Computed values

[MACE-MPA-0 (machine-learned potential)] Co2Ni2GeSi [P4mm, tetragonal] (remark: without LO-TO splitting): highest zone-center phonon frequency = 387 cm⁻¹
[r²SCAN+rVV10] Rb4Ag2SbP [Amm2]: bulk over shear modulus = 2.46, longitudinal sound speed = 2.71 km/s, transverse sound speed = 1.39 km/s, mean sound speed = 1.56 km/s, Debye temperature = 144 K, minimum lattice thermal conductivity = 0.29 W/(m K)
[PBEsol] Sc3TaSn2 [P-3m1, trigonal]: bulk modulus = 97 GPa
[r2SCAN] ordered PtGa0.5Al1.5 [Pmc2_1, orthorhombic]: calculated band gap = 0.00 eV
[r²SCAN+SOC] Au2PSe [R-3m]: calculated band gap = 0.00 eV
[r2SCAN] MgPd7Sb2As2 [I4/mmm, tetragonal]: width of hyperbolic range = 0.00 eV, mean interband ε2 from 800 to 2500 nm = 48
[HSE06] Ta2WIr [Fm-3m]: lowest optical phonon at the zone centre (negative if imaginary) = 140.9 cm⁻¹
[r²SCAN+rVV10] rock-salt NdSe [Fm-3m, cubic]: absorption of a small sphere in water (400 to 700 nm) = 51 μm²/μm³, absorption of a small sphere in water (700 to 1350 nm) = 4.1 μm²/μm³